Calculated properties

When monoclinic cobalt(II,III) sulfide in C2/m is calculated with r2SCAN+rVV10, the computed minimum direct band gap is 0.22 eV. We ran r2SCAN+U on monoclinic K2CeMnO4 in P2/c and found that its computed minimum direct band gap is 1.36 eV and its computed energy gap including spin-orbit interaction is 1.31 eV. When trigonal K2Ca2Si2O7 in P-31m is calculated with HSE06 hybrid DFT, the computed minimum direct band gap is 6.81 eV and the computed energy gap including spin-orbit interaction is 6.61 eV. When orthorhombic CrOsO4 in Cmmm is calculated with HSE06 hybrid DFT, the computed minimum direct band gap is 0.76 eV. When SnV3S6 in P63/mcm is calculated with r2SCAN meta-GGA, the computed minimum direct band gap is 0.40 eV and the computed energy gap including spin-orbit interaction is 0.09 eV. We ran HSE06 hybrid DFT on tetragonal Na2HgGeS4 in I-4 and found that its computed minimum direct band gap is 2.94 eV, its computed energy gap including spin-orbit interaction is 2.94 eV and its computed direct band gap with SOC is 2.94 eV. We ran HSE06 hybrid DFT on monoclinic Tl2US3 in P21/m and found that its computed minimum direct band gap is 2.19 eV. We ran HSE06 hybrid DFT on orthorhombic BaSrMnTe3 in Cmcm and found that its computed minimum direct band gap is 2.30 eV and its computed energy gap including spin-orbit interaction is 1.94 eV. When K4As2O7 in C2/c is calculated with HSE06 hybrid DFT, the computed minimum direct band gap is 5.50 eV and the computed energy gap including spin-orbit interaction is 5.48 eV. We ran HSE06 hybrid DFT on monoclinic Ge(TeO3)2 in P21/c and found that its computed minimum direct band gap is 5.54 eV, its computed energy gap including spin-orbit interaction is 5.41 eV, its ρ is 5.06 g/cm^3 and its energy above the convex hull of competing phases is -13 meV atom⁻¹. We ran HSE06 hybrid DFT on cubic Fr2LiBiI6 in Fm-3m and found that its computed minimum direct band gap is 3.11 eV, its computed energy gap including spin-orbit interaction is 1.96 eV and its computed direct band gap with SOC is 1.96 eV. We ran HSE06 hybrid DFT on trigonal BaUNpS6 in P-31c and found that its computed minimum direct band gap is 2.18 eV. We ran r2SCAN+rVV10 on Tm(NO3)3 in P21/c (remark: 4f levels left out) and found that its computed minimum direct band gap is 3.90 eV. When scheelite-type zirconium orthogermanate is calculated with HSE06 hybrid DFT, the computed minimum direct band gap is 5.93 eV. We ran r2SCAN+U+rVV10 on monoclinic TlMnSnCl5 in C2/c and found that its computed minimum direct band gap is 3.37 eV and its computed energy gap including spin-orbit interaction is 3.02 eV. When triclinic ditin pyrophosphate in P-1 is calculated with r2SCAN+rVV10, the computed minimum direct band gap is 3.02 eV and the computed energy gap including spin-orbit interaction is 3.01 eV.